{"compound": "CsTi3O19P5", "space_group": "Cm, no. 8", "method": "r2SCAN with spin–orbit coupling", "energy separation of the spin-split valence bands [meV]": 2, "magnitude of the conduction-band spin splitting [meV]": 13}
{"compound": "ordered ZnSiAs0.5P1.5", "space_group": "C2, no. 5", "method": "r2SCAN meta-GGA", "constant-volume specific heat capacity at 298 K [kJ/(kg K)]": 0.478}
{"compound": "OsSbSe", "space_group": "P21/c", "system": "As on Se's site, in the growth that favours it most", "method": "r2SCAN with HSE06 band edges", "remark": "further charges may be stable", "formation energy at the VBM for charge state -1 [eV]": 0.73}
{"compound": "WCu4Al3", "system": "(110) film, about 8 Å thick, with Pt for the outermost Al", "method": "GGA-PBEsol", "⟨d_NN⟩ [Å]": 2.511, "geometric thickness (center to center of the outermost atoms) [Å]": 6.372, "minimum distance d_min from a substitution site to any atom in the rest of the slab [Å]": 2.523}